Simulation summary

r²SCAN gives BaAgInGe2 in I-4m2 a ΔEf of -0.39 eV atom⁻¹.
r²SCAN predicts that Ca5Zn2In in I4/mcm has a ΔEf of -0.32 eV atom⁻¹.
r²SCAN gives Mg3InGa3 in C2/m a ΔEf of -0.05 eV atom⁻¹.
r²SCAN gives BaCu2TiO3Se in P1 a ΔEf of -1.93 eV atom⁻¹.